Computed values

Compound  Space group  Case  Theory  Remark  Result
Mo3B2  P4/mbm  -  r²SCAN  -  ε″ (interband, 3 eV) 18; ε″ (interband, 5 eV) 14
orthorhombic ZnSiN2  Pna21  Al on Si's site, in the growth that favours it most  r2SCAN with HSE06 band edges  further charges may be stable  formation energy E_f of the defect with charge +1 for a Fermi level at the top of the valence band 3.05 eV; formation energy E_f of the defect with charge 0 for a Fermi level at the top of the valence band 2.74 eV; formation energy E_f of the defect with charge -1 for a Fermi level at the top of the valence band 3.42 eV
PdZnSr3O6  R-3c  H at an interstitial site (H_{i})  HSE06  -  transition level ε(+1/0) measured from the VBM 2.28 eV; transition level ε(+1/0) measured down from the CBM 1.54 eV; transition level ε(0/−1) measured from the VBM 2.87 eV; transition level ε(0/−1) measured down from the CBM 0.95 eV
BiAgCaBa  F-43m  -  r2SCAN+rVV10  -  mean Bader atomic volume of barium 27.7 Å3; mean Bader atomic volume of calcium 16.9 Å3; mean Bader atomic volume of silver 35.5 Å3; mean Bader atomic volume of bismuth 48.1 Å3
Mo4SSe3Te4  P1  -  r2SCAN+rVV10  -  lattice parameter a 3.402 Å; b-axis lattice constant 5.880 Å; lattice constant c 14.07 Å
AlPt4Eu2Si3  P-4m2  -  r²SCAN  -  distance between the nearest platinum and silicon atoms 2.41 Å; distance between the nearest platinum and aluminum atoms 2.50 Å; distance between the nearest europium and platinum atoms 3.22 Å
Ag2Cu  P-3m1  neutral Ag-on-Cu antisite (12-fold site), 36-atom cell, Cu-rich  SOGGA  doubtful: it includes the strain energy of another functional's geometry  ΔE_f -0.41 eV
L12 Ni3Fe  -  (110) surface plane, top layer FeNi, then 2 Ni  r²SCAN  -  workfunction 4.04 eV